First-principles data

* Ni₃Pt in No. 139: GGA-PBEsol current weighted mean free path at 300 K 35 nm, currents spin polarisation towards the majority 66 %
* Fe₇Co in No. 71: GGA-PBEsol current weighted mean free path at 300 K 12 nm, currents spin polarisation towards the majority 37 %
* Co₈N in No. 225: GGA-PBEsol current weighted mean free path at 300 K 6.1 nm, currents spin polarisation towards the majority 12 %